First-principles data

Compound; Symmetry; System; Method; Remark; Result
sinoite (Si2N2O); -; vacancy–H complex (V_O–H_i); HSE06 hybrid DFT; the atom fills the vacancy; net spin moment (charge +1) 0 μB
B4 ZnO; -; Na–Na complex (Na_Zn–Na_Zn); HSE06 hybrid DFT; -; "net spin moment (charge -1) 1 μB; net spin moment (charge -2) 0 μB"
alpha-quartz SiO2; P3221, No. 154; F–vacancy complex (F_O–V_Si); HSE06 hybrid DFT; F_O–v_Si(-3) may not be converged; net spin moment (charge -3) 0 μB
monoclinic ZrO2; -; Al–Sc complex (Al_Zr–Sc_Zr); HSE06 hybrid DFT; the host may rearrange around Al_Zr–Sc_Zr(0); net spin moment (charge 0) 0 μB
monoclinic Ga2O3; -; Si–Si complex (Si_Ga–Si_Ga); HSE06 hybrid DFT; -; net spin moment (charge +2) 0 μB
zinc-blende Si0.5Ge0.5; -; C–F complex (C_Si–F_i), modeled as an ordered alloy; HSE06 hybrid DFT; C_Si–F_i(+1) can rearrange into a lower defect; net spin moment (charge +1) 0 μB
diamond cubic Si; -; Pt–Si complex (Pt_Si–Si_i); HSE06 hybrid DFT; Pt_Si–Si_i(+1) has rearranged away from the named sites; net spin moment (charge +1) 1 μB
zircon-type HfSiO4; -; Y substituting for Hf (Y_Hf); HSE06 hybrid DFT; -; "net spin moment (charge 0) 1 μB; net spin moment (charge -1) 0 μB"
wurtzite AlN; P63mc, No. 186; Hf–H complex (Hf_Al–H_i); HSE06 hybrid DFT; -; "net spin moment (charge +2) 0 μB; net spin moment (charge 0) 0 μB; net spin moment (charge -1) 1 μB"